Computed values

Hf3Ni7Si4 (C2/m) by r2SCAN meta-GGA -> mean interband ε″ (800–2500 nm) 38
LaSeS (I4/mmm) by r2SCAN meta-GGA -> mean interband ε″ (800–2500 nm) 2.8
Ti2AuSn (P4/mmm) by r2SCAN meta-GGA -> mean interband ε″ (800–2500 nm) 26
YAgAu (Cmcm) by r2SCAN meta-GGA -> mean interband ε″ (800–2500 nm) 13
ordered LaZn2In0.5Ga1.5 (P-4m2) by r2SCAN meta-GGA -> mean interband ε″ (800–2500 nm) 30
Zr6GeAs3P2 (C2/m) by r2SCAN meta-GGA -> mean interband ε″ (800–2500 nm) 28
Zr2AgIn2 (C2/m) by r2SCAN meta-GGA -> mean interband ε″ (800–2500 nm) 41
Ta2Cr3Ga (R-3m) by r2SCAN meta-GGA -> mean interband ε″ (800–2500 nm) 48
Ni8Ru (I4/mmm) by r2SCAN meta-GGA -> mean interband ε″ (800–2500 nm) 53
Tl2RhF8 (C2/m) by r2SCAN meta-GGA -> mean interband ε″ (800–2500 nm) 3.4
NiPdAl2 (P4/mmm) by r2SCAN meta-GGA -> mean interband ε″ (800–2500 nm) 2.0
one-dimensional long-period superstructure PdCu3 (P4/mmm) by r2SCAN meta-GGA -> mean interband ε″ (800–2500 nm) 42
Nb6GaC4 (Cmcm) by r2SCAN meta-GGA -> mean interband ε″ (800–2500 nm) 46
Pd9ZnAl2 (P4/mmm) by r2SCAN meta-GGA -> mean interband ε″ (800–2500 nm) 30
Nb4VSn2 (R-3m) by r2SCAN meta-GGA -> mean interband ε″ (800–2500 nm) 37
Ag3Al (I4/mmm) by r2SCAN meta-GGA -> mean interband ε″ (800–2500 nm) 9.1